Simulation summary

When InV9S12 (R-3) is calculated with DFT-r2SCAN, the n-type DOS effective mass is 8.9 m0, the effective density of states for electrons at T = 300 K is 6.7e+20 cm^-3, the energy of the next same-spin conduction band above the lowest conduction band is 0.08 eV, the hole effective mass mp* is 4.6 m0, the effective hole mass for density of states calculations is 3.1 m0 and the effective density of states for holes at T = 300 K is 1.4e+20 cm^-3.

When CsBa2SnS4Cl (P2_1/c) is calculated with r2SCAN+rVV10, the average net Bader charge per Cs atom is 0.81 e, the average net Bader charge per Ba atom is 1.54 e, the average net Bader charge per Sn atom is 1.56 e, the average net Bader charge per S atom is -1.15 e and the average net Bader charge per Cl atom is -0.84 e.

When Nb3Br8 (R-3m) is calculated with DFT-r2SCAN (remark: with PBEsol+U's ε∞), the highest phonon frequency as q → 0 including the nonanalytic term is 303 1/cm.

When C18H22P2O4 (P-1) is calculated with SevenNet-0+D3(BJ) (machine-learned potential), the formation energy per atom is -0.27 eV atom⁻¹.